P42/mnm RuIn3(101) on top of P21/m ZrS3(001) by r2SCAN+rVV10 => work of separation 0.81 J/m², shortest distance across 2.44 Å, interface dipole -0.61 eV
Pm-3m Cu3Au(110) on top of Pm-3m MgAg(110) by r2SCAN+rVV10 => work of separation 2.60 J/m², shortest distance across 2.63 Å, contact potential 0.50 eV